{"formula": "Co-Ta-Al compound Co2TaAl", "sg": "Fm-3m", "xc": "r2SCAN meta-GGA", "total magnetic moment [μB/formula unit]": 2.0}